First-principles data

Crystal & Symmetry & Functional & Result \\
\hline
Zr$_4$NiCu & I422, no. 97 & DFT (r2SCAN) & electronic density of states near the Fermi level (within about 0.2 eV) 1.007 states/eV per atom \\
hexagonal Co$_3$N & - & optB86b-vdW & electronic density of states near the Fermi level (within about 0.2 eV) 1.251 states/eV per atom; spin polarization near the Fermi level -43.73 %; largest on-site spin moment 0.848 μB \\
Sn$_2$PbSi$_5$ & Cmm2, no. 35 & SCAN & electronic density of states near the Fermi level (within about 0.2 eV) 0.040 states/eV per atom \\
HfNbS$_2$Te$_2$ & P3m1, no. 156 & DFT (LDA) & electronic density of states near the Fermi level (within about 0.2 eV) 0.621 states/eV per atom \\